formula & symmetry & system & method & remark & barrier to splitting gaseous N2 in RPBE [eV] & barrier to splitting adsorbed N2 in RPBE [eV] & transition-state energy for splitting N2 in RPBE [eV] & energy of N2's fragments side by side in RPBE [eV] \\
\hline
ErNi2Si2 & I4/mmm & (103) surface & RPBE & on (103), nearest to Si & 1.21 & 1.47 & 1.21 & -0.24 \\
(101)-oriented YNiGa surface & Pnma, no. 62 & - & RPBE & on (101), nearest to Ni & 0.39 & 1.01 & 0.39 & -0.60 \\